Within r2SCAN+rVV10, rhombohedral ordered Cs0.5K0.5BaI3 (R3, No. 146) is found to have a main component V_zz of the EFG tensor at Cs of 3.88 ×10²¹ V/m², a cesium electric field gradient (EFG) asymmetry parameter of 0.00, an abs(C_Q) for Cs of 0.322 MHz, a max. NQR freq. (Cs) of 0.069 MHz, a main component V_zz of the EFG tensor at K of 0.34 ×10²¹ V/m² and a potassium electric field gradient (EFG) asymmetry parameter of 0.00.
Within r2SCAN+U+rVV10, RbNiIrCl6 (P312) is found to have a main component V_zz of the EFG tensor at Rb of -4.90 ×10²¹ V/m², a rubidium electric field gradient (EFG) asymmetry parameter of 0.00, an abs(C_Q) for Rb of 15.8 MHz, a max. NQR freq. (Rb) of 7.91 MHz, a main component V_zz of the EFG tensor at Ni of 0.68 ×10²¹ V/m² and a nickel electric field gradient (EFG) asymmetry parameter of 0.00.
orthorhombic CsHo2Ag3Te5 (Cmcm, No. 63) was studied in r2SCAN+rVV10, where its main component V_zz of the EFG tensor at Cs equals 4.14 ×10²¹ V/m², its cesium electric field gradient (EFG) asymmetry parameter equals 0.26, its abs(C_Q) for Cs equals 0.343 MHz and its max. NQR freq. (Cs) equals 0.073 MHz.
Within r2SCAN, hexagonal Ca5MnPb3 (P6_3/mcm, No. 193) is found to have a main component V_zz of the EFG tensor at Mn of -2.13 ×10²¹ V/m², a manganese electric field gradient (EFG) asymmetry parameter of 0.00, an abs(C_Q) for Mn of 17.0 MHz, a max. NQR freq. (Mn) of 5.10 MHz, a main component V_zz of the EFG tensor at Pb of -29.9 ×10²¹ V/m² and a lead electric field gradient (EFG) asymmetry parameter of 0.42.